Compound & Space group & Case & Theory & Remark & Result \\
\hline
GaCa3O & Pm-3m, No. 221 & +1.6% (001) biaxial strain & DFT-LDA & doubtful: the k-mesh, or the interpolation on it, may be too coarse & ΔE vs. the undeformed cell 2.917 meV per atom; mean biaxial stress (tension positive) 1.442 GPa \\
InK3Rb2I6 & C2/m, No. 12 & - & r2SCAN+rVV10 & - & EFG V_zz (Rb) -0.38 ×10²¹ V/m²; electric field gradient asymmetry η at the rubidium nucleus 0.64; modulus of the rubidium nuclear quadrupole coupling e²Qq/h 1.24 MHz; max. NQR freq. (Rb) 0.659 MHz; EFG V_zz (In) -0.38 ×10²¹ V/m²; electric field gradient asymmetry η at the indium nucleus 0.75 \\
ZrSiO4 & I41/amd & Al on Si's site next to P on Si's site & r2SCAN meta-GGA & - & (+1/0) donor level above the valence band -0.12 eV; (0/-2) transition level above the valence band 5.00 eV \\
B2 AlIr & Pm-3m, No. 221 & uniaxial strain ∥ [001]: -0.75% & PET-OMat-S (machine-learned potential) & - & ΔE vs. the undeformed cell 0.490 meV per atom; applied uniaxial stress (σ > 0 for tension) -1.602 GPa \\
Li4BaBi2 & R-3m & - & PET-OMat-S (machine-learned potential) & - & min. optical phonon freq. at Γ (imag. as negative) 45.15 cm^-1 \\
wolframite-type TaScO4 & P2/c, No. 13 & Mg at the Sc position (Mg_Sc) & r2SCAN with HSE06 band edges & further charges may be stable & zero-phonon line energy E_ZPL for capture of an electron by the defect with charge 0 4.77 eV; relaxation energy for electron capture in charge state 0 1.32 eV; average phonon energy for electron capture in charge state 0 55 meV; lower bound on the Huang–Rhys factor S for electron capture in charge state 0 23.8; classical electron capture barrier for charge state 0 2.26 eV; PL peak position for radiative electron capture by the 0 charge state 3.45 eV \\
a-Sb–Te–Se (40 at.% Sb, 8 at.% Te and 52 at.% Se) & - & - & r2SCAN+rVV10 & a learned potential made the glass & site-averaged Sb Born charge 3.22 e; site-averaged Se Born charge -2.23 e; site-averaged Te Born charge -1.84 e \\
BiCrSnO6 & P42nm & at 300 K & r2SCAN+U & - & third-order force as a percentage of the second-order force for classical thermal displacements 14; 4ph percentage of the scattering rate of heat-carrying modes 4; coherences' conductivity κ_C as a percentage of total lattice thermal conductivity 2 \\
SnGaAg2Ba & P4/nmm, No. 129 & - & r2SCAN meta-GGA & - & electric field gradient asymmetry η at the tin nucleus 0.00 \\
SnZnAg2Te3S & Cm, No. 8 & - & HSE06 + spin-orbit coupling & - & electron effective mass along the lightest direction 0.10 m_e; conduction-band effective mass along the heaviest axis 0.16 m_e; electron effective mass m_n* (density of states) 0.11 m_e; conduction-band effective DOS at 300 K 9.5e+17 cm⁻³; effective mass (holes) 0.35 m_e; m_h* in the lightest direction 0.15 m_e \\
Rh4CoHf5 & P4/mmm, No. 123 & - & r2SCAN meta-GGA & - & total DOS at the Fermi energy calculated with SOC 0.66 per eV per atom; cohesive energy E_c including the spin-orbit interaction 6.37 eV per atom \\
ZrTi2Pd9 & P4/mmm & - & r2SCAN meta-GGA & - & average imaginary part of the interband relative permittivity (800–2500 nm) 24 \\
Ga3PdRu2Sc3 & P-62m, No. 189 & - & r2SCAN meta-GGA & - & modulus of rigidity (G) 28.6 GPa; elastic modulus (E) 79.8 GPa; transverse contraction ratio 0.40; density 7.19 g/cm³; bulk modulus 127 GPa; A_U 1.6 \\
In3Pd2 & P-3m1, No. 164 & - & PET-OMat-S (machine-learned potential) & - & min. optical phonon freq. at Γ (imag. as negative) 75.83 cm^-1 \\
V2AgTe4 & I4_1/amd, No. 141 & - & r2SCAN + spin-orbit coupling & - & orbital moment of Ag for c-axis magnetisation 0.005 μ_B; orbital moment of V for c-axis magnetisation -0.046 μ_B; orbital magnetic moment of silver with spins along the a axis 0.006 μ_B; orbital magnetic moment of vanadium with spins along the a axis -0.032 μ_B \\
YMg2Ag & Cmcm & - & r2SCAN meta-GGA & - & C11 64.9 GPa; C12 59.1 GPa; C13 49.5 GPa; C22 76.8 GPa; C23 33.6 GPa; C33 74.6 GPa \\
Au2Pd3Mn & Cmmm, No. 65 & - & r2SCAN meta-GGA & - & computed band gap E_g 0.00 eV \\
Mg3CaGeN4 & Cm, No. 8 & O at the N position (O_N), Wyck. 2a, frac. coords. 0.73 0 0.33 & r2SCAN with HSE06 band edges & further charges may be stable & (+1/-1) transition level above the valence band 2.17 eV \\
IrAgNaF6 & P-31c, No. 163 & - & r2SCAN meta-GGA & - & EFG V_zz (F) 17.8 ×10²¹ V/m²; electric field gradient asymmetry η at the fluorine nucleus 0.23 \\
VHf2SeS5 & Cm & - & DFT (PBEsol) & - & total magnetic moment per atom 0.11 μB per atom \\
Hg2TeS & I-42d & - & r2SCAN+rVV10 & - & modulus of rigidity (G) 13.0 GPa; elastic modulus (E) 36.0 GPa; transverse contraction ratio 0.38; density 7.80 g/cm³; bulk modulus 51.0 GPa; A_U 1.3 \\
Sr2Au7Ga12 & P-3 & - & r2SCAN meta-GGA & - & Sr 4d projected DOS at the Fermi level (states/eV per Sr atom) 0.30; Au 5d projected DOS at the Fermi level (states/eV per Au atom) 0.084; Ga 4s projected DOS at the Fermi level (states/eV per Ga atom) 0.092; Ga 4p projected DOS at the Fermi level (states/eV per Ga atom) 0.34 \\
YKS2 & R-3m, No. 166 & P at the S position (P_S) & r2SCAN+rVV10 & - & width of the acceptor-related luminescence band at room temperature 0.43 eV; defect electron-phonon coupling strength (Huang-Rhys S) 20.9 \\
PrGaTe2 & P21/m & - & r2SCAN+rVV10 & - & density 6.75 g/cm³; E_compound − E_competing phases 23 meV per atom \\